monoclinic K2FeO2F4 (C2/m, no. 12)
functional: DFT-PBEsol
enthalpy of formation: -1.83 eV per atom

NiAs-type NiTe
functional: DFT-PBEsol
bulk modulus B0: 119 GPa
measured: bulk modulus 103 GPa

ordered Hf0.5Zr0.5O2 (Pc, no. 7), complex formed by a Si dopant on a Hf site and a La dopant on a Hf site, ordered alloy phase
functional: hybrid DFT (HSE06)
binding energy Eb (positive = bound) for neutral defects: 0.99 eV

orthorhombic CaRhBi3 (Amm2, no. 38)
functional: r²SCAN+rVV10
interband part of Im ε(ω) at a photon energy of 0.5 eV: 39
interband part of Im ε(ω) at a photon energy of 0.75 eV: 42
interband part of Im ε(ω) at a photon energy of 1 eV: 40
interband part of Im ε(ω) at a photon energy of 1.25 eV: 33
interband part of Im ε(ω) at a photon energy of 1.5 eV: 28
interband part of Im ε(ω) at a photon energy of 2 eV: 20

orthorhombic NH4CsF2 (Pnma, no. 62), F self-interstitial
functional: r²SCAN with HSE06 band edges
zero-phonon line energy E_ZPL for capture of an electron by the defect with charge 0: 4.87 eV
relaxation energy E_rel (electron capture, initial charge 0): 2.64 eV
peak emission energy Eem for electron capture at charge 0 (if radiative): 2.23 eV
PL FWHM (300 K, electron capture, initial charge 0): 1.41 eV

CaF2 (Fm-3m), Na on Ca's site
functional: DFT (r2SCAN)
(+1/0) CTL above the VBM: -0.22 eV
(0/−1) CTL above the VBM: 0.35 eV

amorphous Si51Sr30Al19 oxynitride with 19% N
functional: r²SCAN+rVV10
remark: a learned potential made the glass
Cahill minimum lattice thermal conductivity at room temperature: 1.0 W/m·K
glass-limit thermal conductivity from Cahill's formula for T ≫ ΘD: 1.2 W/m·K
speed of sound (longitudinal): 5.72 km/s
shear wave velocity: 3.15 km/s

a-Ti0.49Ge0.34Al0.17O1.915
functional: r²SCAN+rVV10
remark: a learned potential made the glass
harmonic phonon specific heat at 100 K: 0.226 J/(g K)
harmonic phonon specific heat at 150 K: 0.358 J/(g K)
harmonic phonon specific heat at 200 K: 0.465 J/(g K)
harmonic phonon specific heat at 250 K: 0.548 J/(g K)
harmonic phonon specific heat at room temperature: 0.612 J/(g K)
harmonic phonon specific heat at 400 K: 0.699 J/(g K)